Computed values

We ran r2SCAN + spin-orbit coupling on ZnMnO₂ in I4̄2d and found that its MCA constant is -0.089 MJ/m³ and its magneto-crystalline anisotropy energy E_MCA is -0.028 meV per magnetic atom.
When NiMnTaO6 in P42nm is calculated with r2SCAN + spin-orbit coupling, the MCA constant is -0.29 MJ/m³, the magneto-crystalline anisotropy energy E_MCA is -0.083 meV per magnetic atom and the spin contribution to the magnetization is 0.51 T.
When LiMnPO₄ in Cmcm is calculated with r2SCAN + spin-orbit coupling, the MCA constant is 0.040 MJ/m³.
When NbFeNiGa in I4̄m2 is calculated with r2SCAN + spin-orbit coupling, the MCA constant is -0.34 MJ/m³ and the magneto-crystalline anisotropy energy E_MCA is -0.11 meV per magnetic atom.
We ran r2SCAN + spin-orbit coupling on CaMnRhAs₂ in I4̄m2 and found that its MCA constant is 0.44 MJ/m³ and its magneto-crystalline anisotropy energy E_MCA is 0.26 meV per magnetic atom.
We ran r2SCAN + spin-orbit coupling on FePtInO₆ in P4₂nm and found that its MCA constant is 8.04 MJ/m³ and its magneto-crystalline anisotropy energy E_MCA is 2.6 meV per magnetic atom.
When TiMn₂GaC₂ in P6₃/mmc is calculated with r2SCAN + spin-orbit coupling, the MCA constant is -0.086 MJ/m³ and the magneto-crystalline anisotropy energy E_MCA is -0.018 meV per magnetic atom.
When Ba₂Mn₂S₅ in C2/m is calculated with r2SCAN + spin-orbit coupling, the MCA constant is 0.061 MJ/m³ and the magneto-crystalline anisotropy energy E_MCA is 0.042 meV per magnetic atom.
We ran r2SCAN + spin-orbit coupling on La₃CoTe in P6₃/m and found that its MCA constant is -0.83 MJ/m³, its magneto-crystalline anisotropy energy E_MCA is -0.74 meV per magnetic atom and its spin contribution to the magnetization is 0.23 T.
We ran r2SCAN + spin-orbit coupling on YHf₂Co₉ in R3̄m and found that its MCA constant is 1.40 MJ/m³, its magneto-crystalline anisotropy energy E_MCA is 0.16 meV per magnetic atom, its magnetocrystalline anisotropy field μ₀H_A is 4.2 T, its magnetic hardness parameter κ is 1.60, its upper bound on (BH)_max is 137 kJ/m³ and its spin contribution to the magnetization is 0.83 T.
When LuCo₃ in R3̄m is calculated with r2SCAN + spin-orbit coupling, the MCA constant is 3.31 MJ/m³, the magneto-crystalline anisotropy energy E_MCA is 0.39 meV per magnetic atom, the magnetocrystalline anisotropy field μ₀H_A is 9.5 T, the magnetic hardness parameter κ is 2.32, the upper bound on (BH)_max is 154 kJ/m³ and the spin contribution to the magnetization is 0.88 T.
When TiFeIr₆ in P4/mmm is calculated with r2SCAN + spin-orbit coupling, the MCA constant is 2.80 MJ/m³ and the magneto-crystalline anisotropy energy E_MCA is 2.0 meV per magnetic atom.